ZnMgSiO₄ in Cm
functional: HSE06
calculated smallest direct gap: 4.462 eV
median energy of the optical transitions: 13.24 eV